DFT results

LaTeI (No. 62) was studied in r2SCAN meta-GGA, where its volume of the conventional unit cell equals 474.6 Å³, its number of formula units Z equals 4 and its volume per atom equals 39.55 Å³.
Within r2SCAN meta-GGA, rock-salt calcia (No. 225) is found to have a volume of the conventional unit cell of 110.0 Å³ and a number of formula units Z of 4.